First-principles data

At the r²SCAN level, Cd2P2O7 (P-1, No. 2) shows an electron effective mass at 19° from the normal to the ab plane of 0.47 m₀ and an electron effective mass perpendicular to that direction of 0.43 m₀.
According to r²SCAN, HfO2 (Pbcn, No. 60) has a c-axis electron effective mass of 0.76 m₀, an electron effective mass me* along the a direction of 1.2 m₀ and an electron effective mass me* along the b direction of 1.4 m₀.
At the r²SCAN level, TiNpAgO6 (P-31c, No. 163) shows an electron effective mass in the ab plane of 17 m₀ and a c-axis electron effective mass of 26 m₀.
According to r2SCAN+rVV10, VKH2Cl8 (P-1, No. 2) has a me* at 14° from b of 3.3 m₀, an electron mass in a direction 15° away from the perpendicular to the b–c plane of 5.2 m₀ and an electron effective mass at 2° from the normal to the ab plane of 50 m₀.
At the r2SCAN+rVV10 level, KLiMgCl4 (P21/m) shows a me* along [101] of 0.44 m₀, an electron effective mass me* along the b direction of 0.45 m₀ and an electron effective mass along a direction 15° from [10−1] of 0.46 m₀.
According to r²SCAN, PtZn3Rb2F12 (R-3m, No. 166) has an electron effective mass in the ab plane of 10 m₀ and a c-axis electron effective mass of 9.8 m₀.
According to r2SCAN+rVV10, ScIBr2 (C2/m) has an electron effective mass along a direction 13° from [101] of 1.4 m₀, an electron effective mass me* along the b direction of 1.6 m₀ and an electron effective mass along a direction 12° from [10−1] of 3.2 m₀.
According to r2SCAN+U, NiCaGe2O6 (C2/c, No. 15) has a me* at 16° from c of 0.38 m₀, an electron mass in a direction 16° away from the perpendicular to the b–c plane of 0.39 m₀ and an electron effective mass me* along the b direction of 0.41 m₀.
At the r2SCAN+U level, NbCrGaO6 (P42nm, No. 102) shows an electron effective mass in the ab plane of 6.2 m₀ and a c-axis electron effective mass of 7.6 m₀.
At the r2SCAN+U level, Cr3Mn3O8 (C2/m, No. 12) shows a me* at 4° from c of 1.0 m₀, an electron effective mass me* along the b direction of 2.7 m₀ and an electron mass in a direction 4° away from the perpendicular to the b–c plane of 6.3 m₀.
According to r2SCAN+rVV10, C15H10BrClO2S (P-1, No. 2) has a me* at 7° from b of 2.0 m₀, an electron effective mass at 18° from the normal to the ab plane of 8.4 m₀ and an electron mass in a direction 22° away from the perpendicular to the b–c plane of 16 m₀.
According to r²SCAN, Sr2EuV2O8 (R-3m) has an electron effective mass in the ab plane of 2.1 m₀ and a c-axis electron effective mass of 2.4 m₀.
At the r2SCAN+rVV10 level, C9H9BrO (P21/c, No. 14) shows a c-axis electron effective mass of 1.2 m₀ and an electron effective mass me* along the b direction of 7.3 m₀.
According to r2SCAN+rVV10, C6H4N2O2S3 (P21/c, No. 14) has an electron effective mass along a direction 21° from [101] of 5.2 m₀, an electron effective mass me* along the b direction of 6.9 m₀ and an electron effective mass along a direction 4° from [10−1] of 12 m₀.
At the r²SCAN level, YPmNa2S4 (P2/m, No. 10) shows an electron effective mass me* along the b direction of 0.53 m₀, an electron effective mass me* along the a direction of 0.55 m₀ and an out-of-plane (⊥ ab) electron effective mass m* of 0.77 m₀.
At the r2SCAN+rVV10 level, C14H14N6O (Cc, No. 9) shows a me* at 2° from c of 4.8 m₀, an electron mass in a direction 2° away from the perpendicular to the b–c plane of 12 m₀ and an electron effective mass me* along the b direction of 15 m₀.
According to r2SCAN+rVV10, C4H4ON2S (P-1) has a conduction-band effective mass 4° off the ac-plane normal of 1.2 m₀, a me* at 13° from c of 3.2 m₀ and an electron mass in a direction 15° away from the perpendicular to the b–c plane of 9.0 m₀.
According to r2SCAN+rVV10, K2GeSe3 (P-1, No. 2) has a me* at 7° from c of 0.68 m₀, an electron effective mass along a direction 19° from [11−1] of 1.7 m₀ and an electron effective mass along a direction 16° from [1−10] of 3.5 m₀.
According to r²SCAN, MnEuLi3N3 (R-3, No. 148) has an electron effective mass in the ab plane of 1.1 m₀ and a c-axis electron effective mass of 13 m₀.
According to r2SCAN+rVV10, Ba2SiS4 (Ama2) has an electron effective mass me* along the a direction of 0.91 m₀, an electron effective mass me* along the b direction of 0.97 m₀ and a c-axis electron effective mass of 1.1 m₀.
According to r2SCAN+rVV10, CdSr2BaBr8 (P2/m, No. 10) has an electron effective mass me* along the b direction of 0.49 m₀, an electron effective mass in a direction tilted 19 degrees from the a axis of 0.55 m₀ and an electron effective mass at 19° from the normal to the ab plane of 0.69 m₀.
At the r2SCAN+rVV10 level, LaS2Br2 (C2/m, No. 12) shows a me* along [101] of 3.4 m₀ and an electron effective mass along a direction 5° from [10−1] of 32 m₀.
According to r²SCAN, ErCsP2O7 (P21/c, No. 14) has a me* along [10−1] of 0.48 m₀, an electron effective mass me* along the b direction of 0.50 m₀ and an electron effective mass along a direction 6° from [101] of 0.54 m₀.
At the r²SCAN level, Hf2NiS4 (Cm, No. 8) shows a me* at 5° from c of 0.65 m₀, an electron mass in a direction 5° away from the perpendicular to the b–c plane of 0.96 m₀ and an electron effective mass me* along the b direction of 0.97 m₀.